{"formula": "SrPtSn2", "sg": "P21/m", "xc": "r²SCAN", "energy above the hull (EAH) [meV/atom]": 0.0, "atomization energy per atom [eV atom⁻¹]": 4.31, "N(E_F) [per eV per atom]": 0.40, "bare electronic specific heat coefficient γ [mJ/(mol K²)]": 3.72, "crystallographic density D_x [g cm⁻³]": 8.22, "formation energy E_f calculated with spin–orbit coupling (SOC) [eV atom⁻¹]": -0.795}
{"formula": "LaMnC", "sg": "#129", "xc": "r²SCAN+rVV10", "energy above the hull (EAH) [meV/atom]": 50, "atomization energy per atom [eV atom⁻¹]": 5.32, "N(E_F) [per eV per atom]": 0.65, "bare electronic specific heat coefficient γ [mJ/(mol K²)]": 4.59, "crystallographic density D_x [g cm⁻³]": 6.55}
{"formula": "Ti8Sn2C3N3", "sg": "#164", "xc": "r²SCAN", "energy above the hull (EAH) [meV/atom]": 39, "atomization energy per atom [eV atom⁻¹]": 6.30, "N(E_F) [per eV per atom]": 0.34, "bare electronic specific heat coefficient γ [mJ/(mol K²)]": 13.0, "crystallographic density D_x [g cm⁻³]": 5.98, "formation energy E_f calculated with spin–orbit coupling (SOC) [eV atom⁻¹]": -1.227}
{"formula": "Co2GaGe", "sg": "Fm-3m", "xc": "r²SCAN", "energy above the hull (EAH) [meV/atom]": 87, "atomization energy per atom [eV atom⁻¹]": 4.10, "N(E_F) [per eV per atom]": 0.31, "bare electronic specific heat coefficient γ [mJ/(mol K²)]": 2.92, "crystallographic density D_x [g cm⁻³]": 9.17}
{"formula": "CaPt2GaGe", "sg": "P4/nmm", "xc": "r²SCAN", "energy above the hull (EAH) [meV/atom]": 0.0, "atomization energy per atom [eV atom⁻¹]": 4.94, "N(E_F) [per eV per atom]": 0.56, "bare electronic specific heat coefficient γ [mJ/(mol K²)]": 6.60, "crystallographic density D_x [g cm⁻³]": 10.21, "formation energy E_f calculated with spin–orbit coupling (SOC) [eV atom⁻¹]": -0.883}
{"formula": "Rb2LaPaTe4", "sg": "#10", "xc": "r²SCAN+rVV10", "energy above the hull (EAH) [meV/atom]": 21, "atomization energy per atom [eV atom⁻¹]": 4.27, "N(E_F) [per eV per atom]": 0.28, "bare electronic specific heat coefficient γ [mJ/(mol K²)]": 5.28, "crystallographic density D_x [g cm⁻³]": 5.58, "formation energy E_f calculated with spin–orbit coupling (SOC) [eV atom⁻¹]": -1.418}
{"formula": "Sr2PtGa", "sg": "#160", "xc": "r²SCAN+rVV10", "energy above the hull (EAH) [meV/atom]": 22, "atomization energy per atom [eV atom⁻¹]": 3.97, "N(E_F) [per eV per atom]": 0.85, "bare electronic specific heat coefficient γ [mJ/(mol K²)]": 8.04, "crystallographic density D_x [g cm⁻³]": 5.49, "formation energy E_f calculated with spin–orbit coupling (SOC) [eV atom⁻¹]": -0.691}
{"formula": "ScTi2Mo", "sg": "P4/mmm", "xc": "r²SCAN", "energy above the hull (EAH) [meV/atom]": 70, "atomization energy per atom [eV atom⁻¹]": 4.75, "N(E_F) [per eV per atom]": 0.89, "bare electronic specific heat coefficient γ [mJ/(mol K²)]": 8.40, "crystallographic density D_x [g cm⁻³]": 5.31}